DFT results

| crystal | space group | functional | remark | B/G | P-wave velocity V_P [km s⁻¹] | transverse sound velocity [km s⁻¹] | Debye velocity [km s⁻¹] | T_D [K] | lower limit of lattice thermal conductivity [W/(m·K)] |
|---|---|---|---|---|---|---|---|---|---|
| tetragonal V3S2 | I4/mmm | r²SCAN+rVV10 | metallic, and in good metals electrons carry most of the heat | 1.11 | 5.35 | 3.42 | 3.76 | 455 | 1.1 |
| tetragonal La5CuIn4 | P4/mmm | r2SCAN meta-GGA | metallic, and in good metals electrons carry most of the heat | 2.20 | 3.40 | 1.81 | 2.02 | 195 | 0.41 |